First-principles data

| formula | case | theory | remark | result |
|---|---|---|---|---|
| melt-quenched amorphous O₀.₅₇₁₄Al₀.₂₈₅₇Mg₀.₁₄₂₉ | V(O) defect | hybrid DFT (HSE06) | this method failed its lab check; a learned potential made the glass; often metastable | standard deviation over sites of the 0/-1 transition level above the valence band edge 0.44 eV; standard deviation over sites of the -1/-2 transition level above the valence band edge 0.50 eV |
| melt-quenched amorphous O₀.₆₆₆₇Ge₀.₃₃₃₃ | Ga(Ge) defect | hybrid DFT (HSE06) | this method failed its lab check; a learned potential made the glass; only 3 of 6 sites gave a value; often metastable; the carrier often lies away from the defect | standard deviation over sites of the -1/-2 transition level above the valence band edge 0.07 eV |
| melt-quenched amorphous O₀.₆₆₆₇Hf₀.₃₃₃₃ | Zn(Hf) defect | hybrid DFT (HSE06) | this method failed its lab check; a learned potential made the glass; the carrier often lies away from the defect | standard deviation over sites of the 0/-2 transition level above the valence band edge 0.24 eV |
| amorphous Na2Si2O5 | Cr on Si's site | hybrid DFT (HSE06) | this method failed its lab check; a learned potential made the glass; HSE06 spreads holes too much in silica | standard deviation over sites of the +1/0 transition level above the valence band edge 0.58 eV; standard deviation over sites of the 0/-1 transition level above the valence band edge 0.45 eV; standard deviation over sites of the -1/-2 transition level above the valence band edge 0.46 eV |
| melt-quenched amorphous Si–N (42.9 at.% Si and 57.1 at.% N) | Liᵢ defect | hybrid DFT (HSE06) | this method failed its lab check in oxides; a learned potential made the glass; the carrier often lies away from the defect | standard deviation over sites of the +1/0 transition level above the valence band edge 0.48 eV |
| amorphous TeO2 | interstitial Cu | hybrid DFT (HSE06) | this method failed its lab check; a learned potential made the glass; the carrier often lies away from the defect | standard deviation over sites of the +3/+2 transition level above the valence band edge 0.51 eV; standard deviation over sites of the +3/+1 transition level above the valence band edge 0.21 eV |
| melt-quenched amorphous O₀.₇₁₄₃Ta₀.₂₈₅₇ | Ti(Ta) defect | hybrid DFT (HSE06) | this method failed its lab check; a learned potential made the glass; the carrier often lies away from the defect | standard deviation over sites of the -2/-3 transition level above the valence band edge 0.21 eV; standard deviation over sites of the -1/-3 transition level above the valence band edge 0.11 eV |
| melt-quenched amorphous O₀.₆Sr₀.₂Ti₀.₂ | Ba(Sr) defect | hybrid DFT (HSE06) | this method failed its lab check; a learned potential made the glass | standard deviation over sites of the +1/0 transition level above the valence band edge 0.24 eV |
| amorphous Si2N2O | Pb on Si's site | hybrid DFT (HSE06) | this method failed its lab check in oxides; a learned potential made the glass; the carrier often lies away from the defect | standard deviation over sites of the +1/0 transition level above the valence band edge 0.35 eV |
| melt-quenched amorphous O₀.₆₆₆₇Zr₀.₁₆₆₇Si₀.₁₆₆₇ | C(O) defect | hybrid DFT (HSE06) | this method failed its lab check; a learned potential made the glass | standard deviation over sites of the 0/-2 transition level above the valence band edge 0.39 eV; standard deviation over sites of the +1/-2 transition level above the valence band edge 0.36 eV |
| melt-quenched amorphous O₀.₆₃₆₄La₀.₁₈₁₈Si₀.₁₈₁₈ | As(Si) defect | hybrid DFT (HSE06) | this method failed its lab check; a learned potential made the glass | standard deviation over sites of the +1/0 transition level above the valence band edge 0.43 eV; standard deviation over sites of the 0/-1 transition level above the valence band edge 0.42 eV; standard deviation over sites of the +1/-1 transition level above the valence band edge 0.36 eV |
| melt-quenched amorphous O₀.₆₆₆₇Si₀.₃₃₃₃ | Cᵢ defect | hybrid DFT (HSE06) | this method failed its lab check; a learned potential made the glass; HSE06 spreads holes too much in silica | standard deviation over sites of the +2/+1 transition level above the valence band edge 0.70 eV; standard deviation over sites of the +1/0 transition level above the valence band edge 0.27 eV; standard deviation over sites of the 0/-1 transition level above the valence band edge 0.20 eV; standard deviation over sites of the -1/-2 transition level above the valence band edge 0.38 eV; standard deviation over sites of the +2/0 transition level above the valence band edge 0.46 eV |